r2SCAN meta-GGA run on V6MnGa [Pm-3, cubic] finished: volume = 13.2 Å³ per atom
r2SCAN meta-GGA run on TiPt6In [P4/mmm, tetragonal] finished: interband ε2 (0.5 eV) = 16, interband ε2 (0.75 eV) = 30, interband ε2 (1 eV) = 42, interband ε2 (1.25 eV) = 50, interband ε2 (1.5 eV) = 39, interband ε2 (2 eV) = 39
HSE06+BSE run on Sc3GaO6 [R-3, rhombohedral] finished: binding energy of the lowest direct exciton = 0.747 eV, energy of the lowest bright exciton = 5.634 eV, refractive index at 589 nm with excitons = 2.121
r2SCAN+U run on Na3Ni2SnO6 [P-1, triclinic] finished: net spin moment (with spin-orbit coupling) = 3.00 μB per formula unit